Crystal & Space group & System & Functional & Result \\
\hline
SmAlO$_{3}$ perovskite & - & 1s core orbital of oxygen, reference: IrO2, in space group 136 & r2SCAN & BE relative to the VBM 528.06 eV; binding energy shift ΔE$_{B}$ -1.94 eV; initial-state shift -3.96 eV; final-state contribution to the core-level shift 2.02 eV \\
C$_{4}$H$_{6}$F$_{4}$Li$_{2}$N$_{2}$O$_{11}$S$_{4}$ & P$\bar{1}$ & 1s core orbital of oxygen, reference: IrO2, in space group 136 & r2SCAN & BE relative to the VBM 530.48 eV; binding energy shift ΔE$_{B}$ 0.48 eV; initial-state shift -2.81 eV; final-state contribution to the core-level shift 3.29 eV \\
Bi$_{2}$Si$_{3}$O$_{9}$ & P6$_{3}$/m & 2p3/2 core orbital of silicon & HSE06 & BE relative to the VBM 99.17 eV \\
MgMoN$_{2}$ & P6$_{3}$/mmc & 2p core orbital of magnesium, reference: magnesium, in space group 194 & r2SCAN & BE relative to the VBM 50.08 eV; binding energy shift ΔE$_{B}$ 0.58 eV; initial-state shift -0.67 eV; final-state contribution to the core-level shift 1.25 eV \\
cristobalite-like GeSe$_{2}$ & I$\bar{4}$2d & 3d5/2 core orbital of germanium & HSE06 & BE relative to the VBM 29.39 eV \\
ZnInGaO$_{4}$ & R3m & 2p core orbital of gallium, reference: gallium, in space group 64 & r2SCAN & BE relative to the VBM 1115.90 eV; binding energy shift ΔE$_{B}$ -0.50 eV; initial-state shift -2.60 eV; final-state contribution to the core-level shift 2.10 eV \\
ordered Sc$_{0.25}$Ga$_{0.75}$N & Cm & 2p3/2 core orbital of gallium & HSE06 & BE relative to the VBM 1112.08 eV \\
Sr$_{2}$SnMoO$_{6}$ & P2$_{1}$/c & 3d core orbital of tin, reference: white tin, in space group 141 & r2SCAN & BE relative to the VBM 486.37 eV; binding energy shift ΔE$_{B}$ 1.47 eV; initial-state shift 0.40 eV; final-state contribution to the core-level shift 1.07 eV \\
lithium niobate-type MgTiO$_{3}$ & - & 2p3/2 core orbital of magnesium & HSE06 & BE relative to the VBM 46.35 eV \\